First-principles data

[r2SCAN+rVV10] actinium sesquioxide (Ac2O3) (P-3m1, No. 164): cell volume = 90.70 Å³, number of formula units Z = 1, volume per atom = 18.14 Å³
[r2SCAN+rVV10] C9H10N2O5 (P-1): cell volume V = 458.6 Å³, number of formula units Z = 2, volume per atom = 8.820 Å³
[MACE-MPA-0 (machine-learned potential)] WTiV2Si4 (Pmm2, No. 25) (remark: doubtful: it relaxed to a cell whose proportions differ from the given one's by over 8%): cell volume = 109.4 Å³, number of atoms in the cell = 8, volume per atom = 13.67 Å³
[r2SCAN+rVV10] In31WTe16S32 (Cm, No. 8): cell volume = 4915 Å³, number of formula units Z = 2
[GFN1-xTB (tight binding)] Sn3Si5 (R3m, No. 160): volume of the unit cell (hexagonal axes) = 620.4 Å³, number of formula units Z = 3
[DFT-r2SCAN] CuSn2 (Fm-3m): unit cell volume = 265.5 Å³, number of formula units Z = 4, volume per atom = 22.13 Å³
[rev-vdW-DF2] SiBiS (C2/m, No. 12): unit cell volume = 316.3 Å³, number of formula units Z = 4, volume per atom = 26.36 Å³
[r2SCAN+rVV10] CuGeI2 (P-3m1, No. 164): volume of the unit cell = 239.0 Å³, number of formula units Z = 2, volume per atom = 29.87 Å³
[r2SCAN+D3(BJ)-ATM] K2HfCl4Br2 (I4/m, No. 87): conventional cell volume = 521.5 Å³, number of formula units Z = 2
[DFT-PBE] bismuth iron oxide (BiFeO3) (R3m, No. 160): unit cell volume (hexagonal axes) = 199.5 Å³, number of formula units Z = 3
[OFR2] RuPtCuAl (Pmmm, No. 47): unit cell volume = 52.81 Å³, number of atoms in the cell = 4, volume per atom = 13.20 Å³
[DFT-r2SCAN] FeAu3F7 (Cmmm): unit cell volume = 357.5 Å³, number of formula units Z = 2
[DFT-r2SCAN] CsRbMgI4 (I4mm, No. 107): unit-cell volume = 635.7 Å³, number of formula units Z = 2
[DFT-HSE06] TiFePd2 (I4/mmm, No. 139): cell volume = 116.7 Å³, number of atoms in the cell = 8, volume per atom = 14.59 Å³
[DFT-PBE] LaPtAg2 (Cmcm, No. 63): cell volume V = 355.7 Å³, number of atoms in the cell = 16, volume per atom = 22.23 Å³
[DFT-r2SCAN] PdIn (P2_13, No. 198): conventional cell volume = 142.9 Å³, number of atoms in the cell = 8, volume per atom = 17.86 Å³
[DFT-r2SCAN] Tm2BC2 (I4/mmm, No. 139): conventional cell volume = 136.4 Å³, number of atoms in the cell = 10
[DFT-r2SCAN] ReSTe (F-43m, No. 216): unit-cell volume = 1041 Å³, number of atoms in the cell = 48
[PET-OMat-S (machine-learned potential)] In2Te (P6_3/mmc, No. 194): volume of the conventional unit cell = 200.1 Å³, number of formula units Z = 2
[PET-OMat-S (machine-learned potential)] Li6Ac2As3P (Cm): unit-cell volume = 484.6 Å³, number of formula units Z = 2, volume per atom = 20.19 Å³
[DFT-HSE06] NaSbTi2O6 (C2/m, No. 12): unit cell volume = 294.5 Å³, number of atoms in the cell = 20
[DFT-PBEsol] ordered In0.6Al0.4P0.8Sb0.2 (Cm, No. 8): unit cell volume = 495.8 Å³, number of atoms in the cell = 20, volume per atom = 24.79 Å³
[DFT-PBEsol] Sc4Ge2N (I4/mmm, No. 139): unit-cell volume (Z = 2) = 250.3 Å³, volume per atom = 17.88 Å³
[EAM (force field)] Co3Pt2Ni3 (R3m): unit-cell volume (hexagonal axes) = 286.6 Å³, number of atoms in the cell = 24